Nb5Ga2Al in I4/mcm was studied in r2SCAN, where its avg. Bader vol. (Nb) equals 17.4 Å3, its avg. Bader vol. (Ga) equals 16.8 Å3 and its avg. Bader vol. (Al) equals 16.0 Å3.

a ScPdIn2(001) slab in Cmcm (3.6 Å thick film) was studied in PBEsol, where its density of states N(E) averaged over approximately E_F ± 0.2 eV equals 1.440 states/eV per atom.